Calculated properties

## Zn3CdSO3 (space group Pm)
PBEsol results
volume of the unit cell: 117.9 Å³
number of formula units Z: 1

## EuCd2Sb2 (space group P-3m1)
MACE-MPA-0 (machine-learned potential) results
cell volume V: 150.9 Å³
number of formula units Z: 1
volume per atom: 30.17 Å³

## W2VNbZr2 (space group C2/m)
PET-OMAD-S (machine-learned potential) results
cell volume (Z = 2): 215.4 Å³

## CdZnS2 (space group P-4m2)
r²SCAN results
volume of the unit cell: 89.26 Å³
number of atoms in the cell: 4

## ScY2AlN4 (space group P2/m)
r²SCAN results
unit cell volume: 98.42 Å³
number of formula units Z: 1

## Pt2Co2LaSi (space group Cmmm)
PBEsol results
conventional cell volume (12 atoms): 187.3 Å³

## AlGa6P2As5 (space group Cm)
PBE results
unit-cell volume (28 atoms): 639.7 Å³

## C3H3IO2 (space group Cmce)
HSE06+D3(BJ) results
volume of the unit cell: 965.1 Å³
number of atoms in the cell: 72

## Cd3STe2 (space group Imm2)
PBEsol results
unit cell volume: 369.2 Å³
number of atoms in the cell: 12

## Co3RuSi8 (space group R-3m)
PBE results
unit cell volume (hexagonal axes): 482.1 Å³
number of formula units Z: 3
volume per atom: 13.39 Å³

## Y2Ni2Al (space group Immm)
AM05 results
unit cell volume: 181.6 Å³
number of formula units Z: 2

## ZrNbN2 (space group P-6m2)
PBEsol results
volume of the conventional unit cell: 44.56 Å³
number of formula units Z: 1